FeOs2O8 (space group P-3) by HSE06 => theoretical band gap 0.0 eV